Calculated properties

In2CuAgNi2 (space group P3m1, No. 156) was studied in LDA, where its average DOS within approximately ±0.2 eV of the Fermi level equals 0.457 states/eV per atom.

Within r²SCAN, a (001) slab of In4BaGe2 (space group P4_2/mnm, No. 136) (film 11.2 angstroms in thickness) is found to have an average DOS within approximately ±0.2 eV of the Fermi level of 0.454 states/eV per atom.